Computed values

According to r²SCAN + spin-orbit coupling, Cs2 F4 V1 (I4/mmm, No. 139) has an orbital moments (spins along c, V) of -0.027 μB and an orbital moments (spins along [110], V) of -0.026 μB.

At the r2SCAN meta-GGA level, Rh4 Sn6 Sr1 (I-42m, No. 121) shows a shear modulus of 57.9 GPa, a Young's modulus of 148 GPa, a Poisson ratio of 0.28, a density of 8.47 g/cm³, a hydrostatic bulk modulus of 111 GPa and a universal anisotropy index of 0.45.

According to r²SCAN+rVV10, TiTaMnRu (Cmm2) has a density of states within about 0.4 eV of the Fermi level of 0.246 states/eV per atom.

At the r2SCAN meta-GGA level, Ag2 Se2 Sr1 (I4/mmm, No. 139) shows a shear modulus of 18.2 GPa, a Young's modulus of 49.2 GPa, a Poisson ratio of 0.36, a density of 6.49 g/cm³, a hydrostatic bulk modulus of 56.5 GPa and a universal anisotropy index of 2.2.

At the r²SCAN+rVV10 level, tetragonal CsAgCl2 shows an isochoric specific heat at 298 K of 0.312 J/(g K).

According to r²SCAN+rVV10 with HSE06 band edges, a selenium-on-cadmium antisite (SeCd) in ordered Cd0.25Zn0.75Se (Amm2, No. 38) (in the growth that favours it most) (remark: further charges may be stable) has a formation energy with Fermi level in mid gap of 1.49 eV.

According to r2SCAN meta-GGA, LaAgSn (P-6m2) has a unscreened plasma energy of free electrons of 3.25 eV, a least unscreened plasma energy over polarisations of 2.50 eV, a lowest plasmon of 7.45 eV, a sunlight absorbed by an opaque piece of 49 %, a daylight through a 10 nm film of 29 % and a width of hyperbolic range of 0.49 eV.

According to r2SCAN meta-GGA, Au1 Mg1 Sr1 (Pnma, No. 62) has a volume of 26.3 Å³ per atom.